orthorhombic Ca$_3$BiTe in Cmce, 300 K
functional: r2SCAN+rVV10
frequency below which heat is carried (50%): 30 cm-1
frequency below which heat is carried (90%): 96 cm-1

cubic Sc$_2$O$_3$, 300 K
functional: DFT-r2SCAN
frequency below which heat is carried (50%): 82 cm-1
frequency below which heat is carried (90%): 210 cm-1

triclinic NbP$_2$S$_6$ in P1, 600 K
functional: r2SCAN+rVV10
frequency below which heat is carried (50%): 44 cm-1
frequency below which heat is carried (90%): 86 cm-1

orthorhombic Bi$_3$CoO$_7$ in Ama2, 600 K
functional: r2SCAN+U
frequency below which heat is carried (50%): 43 cm-1
frequency below which heat is carried (90%): 209 cm-1